DFT results

According to HSE06, rhombohedral PbZrO3 [#160] has a unit cell volume (hexagonal axes) of 219.9 Å³, a number of atoms in the cell of 15 and a volume per atom of 14.66 Å³.
According to r²SCAN+U, CrF2 [#61] has a volume of the conventional unit cell (12 atoms) of 148.1 Å³.
At the PBEsol level, cubic Ag2O [#224] shows a conventional cell volume (Z = 2) of 104.1 Å³.
At the mBEEF level, Mg6SnAl [#123] shows a unit cell volume (8 atoms) of 169.8 Å³.
At the PET-OMAD-S (machine-learned potential) level, AuAgCd2 [#225] shows a unit cell volume (16 atoms) of 290.3 Å³ and a volume per atom of 18.15 Å³.
According to PBEsol, MgSnSi2Sb4 [#82] has a unit-cell volume (16 atoms) of 466.9 Å³ and a volume per atom of 29.18 Å³.
According to LDA, MgAg2Zn [#123] has a volume of the unit cell of 62.63 Å³ and a number of formula units Z of 1.
At the PBE level, Pb2HfTiO6 [P4mm] shows a conventional cell volume of 138.2 Å³, a number of formula units Z of 1 and a volume per atom of 13.82 Å³.
At the r²SCAN level, Na2Al2SiS6 [Cc] shows a conventional cell volume (Z = 4) of 1012 Å³.
At the PW91 level, SrAl2PbO6 [#123] shows a conventional cell volume of 112.2 Å³ and a number of atoms in the cell of 10.
According to rev-vdW-DF2, BN [#42] has a unit-cell volume (Z = 4) of 71.84 Å³.
According to PBEsol, Ba2AlNbO6 [#225] has a volume of the unit cell (Z = 4) of 503.0 Å³.